First-principles data

monoclinic Ba$_{2}$BiO$_{6}$Ta, O vacancy, Wyckoff 8j, (x, y, z) = (0.03, 0.27, 0.31), defect E$_{f}$ minimized over growth conditions
functional: r²SCAN with HSE06 band edges
remark: further charges may be stable; The perfect crystal gains by a distortion that a defect or a carrier set off in another calculation, so it is probably unstable at 0 K, and these numbers are for the undistorted form
formation energy in the +2 charge state with the Fermi level at the valence band maximum: -1.87 eV
formation energy in the +1 charge state with the Fermi level at the valence band maximum: 0.47 eV
formation energy in the 0 charge state with the Fermi level at the valence band maximum: 2.46 eV

NaLiCeS3 [P21/m]
functional: r2SCAN meta-GGA
calculated E$_{gap}$: 1.2 eV

In$_{2}$TiY$_{2}$ [Immm]
functional: AM05
DOS near E$_{F}$ (about ±0.2 eV): 1.091 states/eV per atom
spin polarisation of the electronic states near the Fermi level: 11.22 %
maximum local spin moment: 0.828 Bohr magnetons

ordered Mg$_{0.5}$Zn$_{0.5}$KH$_{2}$F [I4/mmm]
functional: DFT-LDA
heat of formation: -1.3 eV/atom

Zn4As2IBr [I-4]
functional: r2SCAN meta-GGA
lattice parameter a: 5.930 Å
unit-cell parameter c: 11.89 Å
density: 4.908 g/cm³
average nearest-neighbor distance: 2.477 Å

Cr$_{2}$Ge$_{3}$PdTi$_{3}$ [Amm2], double counting: fixed, kelvin: 600
functional: PBEsol+DMFT at 600 K with a fixed double counting
magnetic-ion contribution to the states at the poorer edge of the DMFT gap (0 if there is no gap or a wide band sets it): 0.00 %

thiospinel Cr$_{2}$MgS$_{4}$, at T = 300 K
functional: r2SCAN meta-GGA
median free path of the heat carriers: 140 nm
median group speed of heat-conducting phonon modes: 3.4 km/s
median phonon lifetime (heat-carrying modes): 35 ps

F$_{3}$ISn$_{2}$ [Cmcm], free holes
functional: r²SCAN+SOC
maximum PF/τ at room temperature: 12 ×10¹⁰ W/(m K² s)
maximum PF/τ at 600 K: 28 ×10¹⁰ W/(m K² s)
maximum PF/τ at 900 K: 41 ×10¹⁰ W/(m K² s)

ordered Hg$_{0.2}$Zn$_{0.8}$S$_{0.2}$Se$_{0.8}$ [I$\bar{4}$m2]
functional: r2SCAN meta-GGA
average volume per atom: 23 A^3/atom

Co$_{2}$NbZn [Fm$\bar{3}$m]
functional: HSE06 hybrid DFT
DOS near E$_{F}$ (about ±0.2 eV): 0.371 states/eV per atom
spin polarisation of the electronic states near the Fermi level: -40.90 %
maximum local spin moment: 1.872 Bohr magnetons

monoclinic O$_{2}$Zr [P2$_{1}$/c], defect pair of a C substitutional on O and interstitial F
functional: HSE06 hybrid DFT
remark: C_O–F_i(+2) can rearrange into a lower defect; C_O–F_i can rearrange into a lower defect
total magnetization for charge state q = +2: 1 Bohr magnetons

As$_{2}$Ca$_{2}$Mg [Cmc2$_{1}$], Se substitutional on As, under growth conditions most conducive to the defect, on the 4a site at (0, 0.18, 0.75)
functional: r²SCAN+rVV10 with HSE06 band edges
formation energy in the +1 charge state with the Fermi level at the valence band maximum: -0.49 eV
formation energy in the 0 charge state with the Fermi level at the valence band maximum: 1.38 eV
formation energy in the -1 charge state with the Fermi level at the valence band maximum: 3.77 eV